DFT (r2SCAN) gives a neutral N vacancy defect in AlZr6N4 in Cmcm, orthorhombic a change in net magnetic moment per vacancy of 0.00 Bohr magnetons.